With r2SCAN, we obtain for CoPd8(301) (I4/mmm, no. 139) (CoPd8 termination above CoPd8) a change in distance of the outermost Pd atoms from the slab midplane on relaxation of -0.01 Å and a change in distance of the outermost Co atoms from the slab midplane on relaxation of -0.16 Å.